Simulation summary

We ran DFT-r2SCAN on Cs2PuBr5Cl (space group #8) (remark: doubtful: it includes the strain energy of another functional's geometry) and found that its energy of formation is -2.07 eV per atom.
When tetragonal zinc fluoride is calculated with PBE0, the energy of formation is -2.51 eV per atom. Measurements on it find a formation enthalpy of -764.4 kJ/mol (298 K, fluorine bomb calorimetry).
We ran PET-MAD-S 1.6 (machine-learned potential) on CsPb2F5 (space group #139) and found that its energy of formation is -2.66 eV per atom.
When CuAl2-type FeZr2 is calculated with DFT-PBEsol, the energy of formation is -0.18 eV per atom.
We ran r²SCAN+rVV10 on MgHgZn2S4 (space group I-42m) and found that its energy of formation is -0.93 eV per atom.
When Nb8PdGe2Sb4 (space group #121) is calculated with DFT-r2SCAN, the energy of formation is -0.42 eV per atom.
When SrGaSbO5 (space group #15) is calculated with DFT-r2SCAN, the energy of formation is -2.27 eV per atom.
We ran DFT-r2SCAN on Zr5Ge4 (space group P41212) and found that its energy of formation is -0.92 eV per atom.
When Al2Te3 (aluminum telluride) (space group #144) is calculated with DFT-HSE06, the energy of formation is -0.57 eV per atom. Measurements on Al2Te3 (phase not stated) find a formation enthalpy of -78 kcal/mol (298 K, combustion microbomb calorimetry).
When SrNiHfS3 (space group #11) is calculated with DFT-r2SCAN, the energy of formation is -1.69 eV per atom.
When W2V2CN3 (space group #65) is calculated with DFT (LDA) (remark: doubtful: it includes the strain energy of another functional's geometry), the energy of formation is -0.83 eV per atom.
When ordered Mg0.25Cd0.75SeO3 (space group #2) is calculated with DFT-r2SCAN, the energy of formation is -1.30 eV per atom.